| formula | space group | theory | electronic specific heat coefficient γ calculated with r2SCAN [mJ/(mol K²)] |
|---|---|---|---|
| Hf₂CBi | No. 194 | r2SCAN with the coupling to phonons | 5.97 |
| Ti4Ta2C5 | C2/m | r2SCAN with the coupling to phonons | 10.59 |